We ran r2SCAN meta-GGA on Ag₅AtF₄ (C2/m) and found that its mean Bader basin volume V_Bader of Ag is 17.9 Å3, its mean Bader basin volume V_Bader of At is 31.9 Å3 and its mean Bader basin volume V_Bader of F is 12.2 Å3.

We ran r2SCAN meta-GGA on F₅HgKRb₂ (Immm) and found that its mean Bader basin volume V_Bader of Rb is 25.8 Å3, its mean Bader basin volume V_Bader of K is 23.6 Å3, its mean Bader basin volume V_Bader of Hg is 17.3 Å3 and its mean Bader basin volume V_Bader of F is 17.5 Å3.

We ran r²SCAN+rVV10 on C₁₄H₁₄N₆O (Cc) and found that its mean Bader basin volume V_Bader of C is 10.8 Å3, its mean Bader basin volume V_Bader of H is 6.0 Å3, its mean Bader basin volume V_Bader of O is 13.8 Å3 and its mean Bader basin volume V_Bader of N is 12.3 Å3.

We ran r2SCAN meta-GGA on Au₈Ge₃La₃ (C2/m) and found that its mean Bader basin volume V_Bader of La is 21.1 Å3, its mean Bader basin volume V_Bader of Au is 22.8 Å3 and its mean Bader basin volume V_Bader of Ge is 17.6 Å3.